| formula | symmetry | theory | first-step sulfur uptake by weight of starting material [%] |
|---|---|---|---|
| Pd6Sn2Ge | P-6 | r2SCAN | 13.5 |